Task: estimate the DFT-r2SCAN result for Sr6Sc2Al4O15 in C2 (remark: signs depend on the cell's orientation).
Answer: piezoelectric coefficient e14 -0.03 C m⁻², piezoelectric coefficient e16 0.35 C m⁻², piezoelectric coefficient e21 0.39 C m⁻², piezoelectric coefficient e22 0.43 C m⁻², piezoelectric coefficient e23 0.10 C m⁻² and piezoelectric coefficient e25 -0.10 C m⁻²

Q: What does DFT-r2SCAN give for Y2PdPt3Si4 in P-4m2?
A: The D(EF) is 0.43 per eV per atom.

Task: estimate the HISS result for Ca2PtNi3 in R-3m.
Answer: elastic stiffness constant C33 187.4 GPa, elastic stiffness constant C44 47.46 GPa, polycrystalline Poisson's ratio ν (Hill average) 0.305, polycrystalline P-wave velocity 4.691 km/s, polycrystalline shear wave velocity 2.486 km/s and θD^el 328.2 K

Task: estimate the DFT-r2SCAN result for Ba2Au7Sn in P-4m2.
Answer: volume per atom 25 Å³ per atom

Q: What does HSE06 + SOC give for a GeSn (12.5% Sn)/Ge heterostructure grown on Ge(001)?
A: The calculated energy gap of Ge is 0.716 eV.

Q: What does DFT-r2SCAN give for Li3Ti3Ir3SnSi2 in Imm2 (remark: doubtful)?
A: The hole effective mass mh* harmonically averaged over directions is 0.824 m_0.

Q: What does DFT-HSE06 give for a nearest-neighbor Ca(Y)–N(O) pair in C-type Y2O3 (remark: the host may rearrange around Ca_Y–N_O(+5); Ca_Y–N_O(+5) may not be converged)?
A: The transition level ε(+5/+3) measured from the VBM is 0.27 eV and the transition level ε(+5/+3) measured down from the CBM is 5.39 eV.

Task: estimate the r²SCAN+rVV10 result for Sn2AsSe4 in Cc.
Answer: worst-axis ρ0λ 198 ×10⁻¹⁶ Ω m²

Q: What does DFT-r2SCAN give for Ba5CAs2 in C2/m?
A: The volume per atom is 48 Å³ per atom.

Task: estimate the DFT-r2SCAN result for SrCuAu4Zn2 in R-3m.
Answer: real relative permittivity (n² − k²) at 633 nm -15 and imaginary part of the dielectric constant at a wavelength of 633 nm 18

Task: estimate the r²SCAN+rVV10 result for the CsCl-type HoHg(100)/tetragonal BaHfN2(001) interface (remark: this method failed a lab check: work of separation).
Answer: work per unit area to separate the interface into two free surfaces 1.40 J m⁻²

Q: What does DFT-r2SCAN give for Mg4PdTl in I422?
A: The lowest Γ-point phonon frequency excluding acoustic modes (imaginary reported as negative) is 70.41 1/cm.

Q: What does DFT-r2SCAN give for Ba2MgAgAu in P4/nmm?
A: The worst-axis ρ0λ is 91.3 ×10⁻¹⁶ Ω m².

Q: What does DFT-r2SCAN give for the v(V)^0 defect in βII-Li3VO4?
A: The ΔM_tot per vacancy is 1 μB.

Q: What does DFT-r2SCAN give for a nearest-neighbor F(O)–Si(Hf) pair in zircon-type HfSiO4?
A: The relative energy of the most stable configuration found at 4.04 Å separation (q = +1, closest pair set to zero) is 0.89 eV, the relative energy of the most stable configuration found at 4.24 Å separation (q = +1, closest pair set to zero) is 0.65 eV, the relative energy of the most stable configuration found at 4.35 Å separation (q = +1, closest pair set to zero) is 0.90 eV, the relative energy of the most stable configuration found at 4.53 Å separation (q = +1, closest pair set to zero) is 0.70 eV and the relative energy of the most stable configuration found at 4.89 Å separation (q = +1, closest pair set to zero) is 0.81 eV.

Task: estimate the DFT-r2SCAN result for ZnCoON in P4/nmm.
Answer: largest spin magnetic moment in an atom-centered sphere 2.60 μB

Task: estimate the DFT-r2SCAN result for TaFeP2 in Pnma.
Answer: average QTAIM charge of Ta 1.48 e, average QTAIM charge of Fe 0.41 e and average QTAIM charge of P -0.95 e

Task: estimate the DFT-HSE06 result for Pd7SnSi2 in I4/mmm.
Answer: calculated band gap 0.0 eV

Q: What does GW (G0W0 from HSE06) give for CdIn2SiN4 in I-42m (at 10 GPa)?
A: The calculated minimum direct energy gap is 2.564 eV.

Task: estimate the r²SCAN+rVV10 result for Y2Ag2Te3Se in Cm.
Answer: one-dimensional rms displacement of Ag atoms at 0 K 0.054 Å, one-dimensional rms displacement of Y atoms at 0 K 0.043 Å, one-dimensional rms displacement of Te atoms at 0 K 0.040 Å and one-dimensional rms displacement of Se atoms at 0 K 0.045 Å

Task: estimate the r²SCAN+U result for MnCrGeF6 in Cc.
Answer: main component Vzz of the EFG tensor at Mn 7.94 ×10²¹ V/m², η of the EFG at Mn 0.30, size of the Mn NMR quadrupolar coupling CQ 63.4 MHz, highest zero-field quadrupole resonance frequency of the Mn nuclei 18.7 MHz, main component Vzz of the EFG tensor at Cr -1.26 ×10²¹ V/m² and η of the EFG at Cr 0.34

Task: estimate the DFT-r2SCAN result for a chemically disordered alloy of RuSiGe (50% Ge) in P213.
Answer: mixing enthalpy 12.4 meV per atom, regular-solution interaction parameter 0.099 eV per shared site, ρ 9.20 g/cc and excess volume relative to Vegard's law 0.1 %

Q: What does DFT-r2SCAN give for Ta2Ru3Pd3 in Pmmm?
A: The D(EF) is 0.61 per eV per atom.

Task: estimate the DFT-r2SCAN result for NaPO3 in P-1.
Answer: total (electronic + ionic) dielectric constant 5